MnS4Y2 (space group Cmc21) by r2SCAN+rVV10 => formation energy -2.02 eV atom⁻¹